Simulation summary

r²SCAN gives CuPdNiLa$_2$ (P2$_1$/m) an average Bader charge of La of 1.30 e, an average Bader charge of Ni of -0.89 e, an average Bader charge of Pd of -1.30 e and an average Bader charge of Cu of -0.40 e.

MACE-MPA-0 (machine-learned potential) predicts that VIr5 (P4/mmm) has a ΔH$_f$ of -0.17 eV per atom.

r2SCAN+rVV10 predicts that PdCu2Sb2 (P21/m) has a volumetric mass density of 8.93 g/cm3, a ΔE vs. competing phases of 70 meV atom⁻¹, a cohesive energy of 3.80 eV per atom and a D(E$_F$) of 0.33 per eV per atom.

r2SCAN+rVV10 predicts that RhPd$_2$Te$_6$ (C2/m) has a C$_{abs}$/V of a small sphere in water (400–700 nm) of 16 μm²/μm³ and a C$_{abs}$/V of a small sphere in water (700–1350 nm) of 4.7 μm²/μm³.

r²SCAN predicts that InZn$_{10}$Ba$_3$ (Immm) has a CIE L* of 86, an a* value of -2, a b* value of 3 and a chroma (C*$_{ab}$) of 4.

r2SCAN+rVV10 gives SrPd$_2$(111) with an Al(111) overlayer an interfacial work of separation of 2.53 J/m^2, a shortest interatomic distance across the interface of 2.48 Å and a contact potential difference (CPD) of 1.14 eV.

r2SCAN+rVV10 predicts that TlBa3US6 (R-3c) has a magnetization M of 0.00 μB per atom.

r²SCAN gives LaAs$_3$ (C2/m) (remark: metallic, and in good metals electrons carry most of the heat) a ratio of bulk to shear moduli (K/G) of 2.01, a longitudinal speed of sound of 4.23 km s⁻¹, a sound velocity v$_T$ (shear mode) of 2.31 km s⁻¹, a v$_m$ of 2.58 km s⁻¹, a Debye temperature (Θ$_D$) of 267 K and a κ$_{ph}$,min of 0.60 W/(m·K).

r²SCAN gives ZnFe$_9$Si$_2$ (I4/mmm) an iron 3d occupation number per atom of 6.8, an occupied Fe 3d band centre relative to E$_F$ of -2.59 eV, a zinc 3d occupation number per atom of 9.9, an occupied Zn 3d band centre relative to E$_F$ of -7.47 eV, a silicon 3p occupation number per atom of 3.3 and an occupied Si 3p band centre relative to E$_F$ of -4.70 eV.

r²SCAN gives Ga5P2Sb3 (Imm2) a lowest zone-center optical phonon frequency (negative if imaginary) of 55.02 1/cm, a mean phonon thermal conductivity κ$_{ph}$ at a temperature of 300 K of 19.91 W/(m·K) and an isotopically pure lattice thermal conductivity κ$_{pure}$ at 300 K, averaged over x, y and z of 20.50 W/(m·K).

r²SCAN predicts that Tm$_5$B$_2$O$_6$F$_9$ (C2/c) has a ratio of bulk to shear moduli (K/G) of 2.19, a longitudinal speed of sound of 5.34 km s⁻¹, a sound velocity v$_T$ (shear mode) of 2.85 km s⁻¹, a v$_m$ of 3.18 km s⁻¹, a Debye temperature (Θ$_D$) of 427 K and a κ$_{ph}$,min of 1.3 W/(m·K).

r2SCAN+U gives CeNaRb$_2$F$_6$ (I4/m) a rubidium 4p occupation number per atom of 6.0, a mean energy of the filled rubidium 4p states measured from the valence band edge of -11.74 eV, a cerium 5d occupation number per atom of 1.0, a mean energy of the filled cerium 5d states measured from the valence band edge of -5.99 eV, a cerium 4f occupation number per atom of 1.2 and a mean energy of the filled cerium 4f states measured from the valence band edge of -0.54 eV.

ensemble Monte Carlo (on r2SCAN's valleys corrected by HSE06) gives GaGeS3 (P-31m) an electron velocity roll-off from the peak field E$_p$ to 2E_p of 34 %, a peak drift velocity v$_p$ of electrons of 1.38 10⁷ cm/s, a field required for 90% of maximum electron velocity of 44 kV/cm, a MC-simulated electron mobility μ$_n$ along the applied field of 380 cm2/V·s, a field E$_p$ at the maximum of the electron velocity-field characteristic of 59 kV/cm and an electron ⟨E⟩ at 100 kV/cm of 0.380 eV.

r2SCAN+rVV10 gives C$_{11}$H$_{14}$N$_2$O$_3$Pt (P-1) an average Bader charge of N of -0.96 e, an average Bader charge of H of 0.11 e, an average Bader charge of Pt of 0.50 e, an average Bader charge of C of 0.28 e and an average Bader charge of O of -1.07 e.

r2SCAN+rVV10 with HSE06 band edges predicts that GeSb$_2$Te$_4$(0001) with a HfO$_2$(010) [Pbca] overlayer has a valence band lineup (HfO$_2$ measured from GeSb$_2$Te$_4$) of -3.51 eV.

r2SCAN+rVV10 gives non-crystalline Zr$_{0.79}$Nb$_{0.21}$O$_{2.105}$ (remark: a learned potential made the glass) a gravimetric density of 5.358 g/cm3, a Young's modulus of elasticity of 121.016 GPa, an average cation coordination of 6.438, an average bond length d$_{avg}$ of 2.108 Å and an energy of formation from the elements of -3.473 eV per atom.